Computed values

| formula | space group | method | unit cell volume (18 atoms) [Å³] |
|---|---|---|---|
| Sr2Pt6Si | C2/m | r²SCAN | 334.8 |